Computed values

When NpNi2Ge2 (#139) is calculated with GGA-PBEsol, the E_f is -0.32 eV per atom.
We ran r²SCAN on SrGaSn (#156) and found that its E_f is -0.60 eV per atom.